SevenNet-0+D3(BJ) (machine-learned potential) run on Sn₃GeSSe₇ [Pm, No. 6], two-dimensional structure, 1L nanosheet finished: cleavage energy = 0.3 J/m²
DFT (LDA) run on BN (boron nitride) [P-6m2, No. 187], two-dimensional structure, 2 monolayers (remark: doubtful: it includes the strain energy of another functional's geometry) finished: cleavage energy = 0.2 J/m²